Computed values

r²SCAN+rVV10 with HSE06 band edges run on HgCd2S3 (Cmc2_1, no. 36), vacant Cd site (Va_Cd) finished: trap level Et − Ev (0/2-) = 0.79 eV, trap depth Ec − Et (0/2-) = 0.82 eV
DFT-HSE06 run on Ag2InGaO4 (P-3m1, no. 164), F-on-O substitution (F_O), Wyckoff position 2d (1/3, 2/3, 0.42) finished: trap level Et − Ev (1+/0) = 1.70 eV, trap depth Ec − Et (1+/0) = 0.05 eV